First-principles data

compound, space group, method, result
Hf1 O4 Zr1, "P-1, no. 2", r2SCAN meta-GGA, unit-cell volume (12 atoms) 139.7 Å³; volume per atom 11.64 Å³
SnGe4Se3Te2, I4mm, DFT (PBEsol), unit-cell volume 494.1 Å³; number of atoms in the cell 20
NiAgIn3, P3m1, PET-OMat-S (machine-learned potential), unit-cell volume (Z = 1) 103.1 Å³
Co1 Cu2 Ni1, "P4/mmm, no. 123", r2SCAN meta-GGA, unit-cell volume (Z = 1) 44.98 Å³